DFT results

crystal & symmetry & case & method & result \\
\hline
MgLi6Cl8 Suzuki phase & - & - & r²SCAN & heat capacity Cv at 50 K 75 J/(mol K); heat capacity Cv at 100 K 210 J/(mol K); heat capacity Cv at 200 K 315 J/(mol K); heat capacity Cv at 298 K 345 J/(mol K); heat capacity Cv at 600 K 366 J/(mol K); heat capacity Cv at 1000 K 372 J/(mol K) \\
Sn2GaIn8 & Immm, orthorhombic & - & r²SCAN & energy of cohesion 2.53 eV atom⁻¹; DOS(EF) 0.41 per eV per atom; unrenormalised electronic heat capacity coefficient 10.7 mJ/(mol K²); ρ 6.94 g/cc; formation energy per atom including spin-orbit coupling 0.066 eV atom⁻¹ \\
NiCo (001) & C2/m, monoclinic & slab thickness = 11.3 Å & PBEsol+DMFT & γ 51.04 mJ/(mol K²) \\
Ir4VTa3 & P2/m, monoclinic & - & r²SCAN & distance to the convex hull 36 meV per atom; energy of cohesion 7.75 eV atom⁻¹; DOS(EF) 0.62 per eV per atom; unrenormalised electronic heat capacity coefficient 11.60 mJ/(mol K²); ρ 18.42 g/cc; formation energy per atom including spin-orbit coupling -0.623 eV atom⁻¹ \\